Calculated properties

Formula, Space group, Theory, Harmonic lattice specific heat at T = 298 K at the r²SCAN+U level [J/(mol K)], measured
orthorhombic Sr₂BiVO₆, Cmc2₁, "r2SCAN+U, harmonic, at constant volume", 199, -
Mg3WO6, R3, "r2SCAN+U, harmonic, at constant volume", 182, -
orthorhombic BaNiO₂, Cmcm, "r2SCAN+U, harmonic, at constant volume", 81.2, -
tetragonal Ac₂CuO₄, I4/mmm, "r2SCAN+U, harmonic, at constant volume", 151.9, -
trigonal Sr₂YMn₂FeO₉, P3̄c1, "r2SCAN+U, harmonic, at constant volume", 294, -
orthorhombic CuVO₃, Pnma, "r2SCAN+U, harmonic, at constant volume", 95.0, -
α-molybdenum trioxide (MoO3), Pnma, "r2SCAN+U+rVV10, harmonic, at constant volume", 71.6, "heat capacity = 75 J/(mol K) (orthorhombic, 298 K)"